DFT results

crystal  space group  case  functional  remark  result
MnAu intermetallic  P4/mmm  -  phonons alone in PBEsol, with the spins held in order, at 300 K  -  phonon-limited resistivity at 300 K 20.78 μΩ cm; phonon-limited mean free path of electrons at 300 K 6.4 nm
Sc$_5$Rh$_4$In intermetallic  P4/mmm  -  r2SCAN meta-GGA  -  interband ε2 (3 eV) 8.7; interband ε2 (5 eV) 13
niobium cobalt boride (Nb$_2$Co$_6$B)  Fm-3m  -  r2SCAN meta-GGA  -  magnetic moment 0.00 μB per atom
Ti2RhSn  P4/mmm  -  r2SCAN meta-GGA  -  shear modulus 54.5 GPa; Young's modulus 146 GPa; Poisson ratio 0.34; density 7.87 g/cm³; hydrostatic bulk modulus 150 GPa; universal anisotropy index 2.3
Rb$_2$MgSnSe$_2$S$_2$  P-42$_1$m  -  r2SCAN+rVV10  -  formation energy -1.21 eV per atom
Cd3ZnSe4  R3m  at 3 GPa  HSE06 hybrid DFT  -  lowest optical phonon at the zone centre (negative if imaginary) 26.51 cm⁻¹
2H-MoSe$_2$  P6$_3$/mmc  Se-on-Mo antisite (Se$_{\mathrm{Mo}}$)  DD-RSH-CAM  further charges may be stable  zero phonon line (hole capture at charge -1) 0.70 eV; relaxation energy (hole capture at charge -1) 0.04 eV; emission peak if radiative (hole capture at charge -1) 0.66 eV; emission width at 300 K (hole capture at charge -1) 0.11 eV
amorphous Al2SiO5  -  interstitial Cu  HSE06 hybrid DFT  this method missed its lab check; a learned potential made the glass; HSE06 spreads holes too much in silica  standard deviation over sites of the vertical level above valence band (charge +2 to +1) 0.40 eV; standard deviation over sites of the vertical level above valence band (charge 0 to +1) 0.52 eV; standard deviation over sites of the vertical level above valence band (charge 0 to -1) 0.11 eV; standard deviation over sites of the vertical level above valence band (charge -1 to 0) 0.76 eV
Nb$_3$Ge(111) deposited on Ho$_2$O$_2$Se(0001)  -  -  r2SCAN+rVV10  this method failed a lab check: work of separation  work of separation 1.95 J/m²
Cu5GeP  P4/mmm  -  r2SCAN meta-GGA  -  bulk modulus 137 GPa
ruthenium silicide (Ru$_7$Si$_8$)  P1  -  r2SCAN meta-GGA  -  formation energy -0.58 eV per atom
CsV$_2$OS$_2$  P4/mmm  -  r2SCAN meta-GGA  -  colour CIELAB (L*) 58; colour CIELAB (a*) -2; colour CIELAB (b*) -3; colour CIELAB (C*) 3